Calculated properties

Q: What does PBEsol+D3(BJ) give for NaH2I (space group P21/m)?
A: The cell volume V is 169.3 Å³ and the number of atoms in the cell is 8.

Q: What does DFT (r2SCAN) give for MgPtPdGe (space group Pmmm)?
A: The cell volume V (Z = 1) is 60.89 Å³ and the volume per atom is 15.22 Å³.

Task: estimate the DFT (PBEsol) result for WAlO4 (space group C2/m).
Answer: cell volume V 238.7 Å³, number of formula units Z 4 and volume per atom 9.945 Å³

Q: What does PET-MAD-S 1.6 (machine-learned potential) give for WC-type VN (space group P-6m2)?
A: The cell volume V is 17.09 Å³ and the number of formula units Z is 1.

Q: What does r2SCAN+rVV10 give for WMoTe2S2 (space group Pmn21)?
A: The cell volume V is 270.7 Å³ and the number of formula units Z is 2.

Q: What does r2SCAN+rVV10 give for Y2Se2S (space group Cmcm)?
A: The cell volume V (20 atoms) is 489.0 Å³.

Task: estimate the hybrid DFT (HSE06) result for Ba2MgSeO6 (space group Fm-3m).
Answer: cell volume V 501.1 Å³ and number of atoms in the cell 40

Q: What does r2SCAN+rVV10 give for Li2Mg3BeIn2Te8 (space group P1)?
A: The cell volume V is 503.5 Å³, the number of atoms in the cell is 16 and the volume per atom is 31.47 Å³.